According to r2SCAN+U, potassium cuprate(III) (space group C2/m) has a unit cell volume (Z = 2) of 117.5 Å³.

At the PET-OMat-S (machine-learned potential) level, LiAg₂Ge (space group Fm3̄m) shows a unit cell volume of 266.7 Å³, a number of atoms in the cell of 16 and a volume per atom of 16.67 Å³.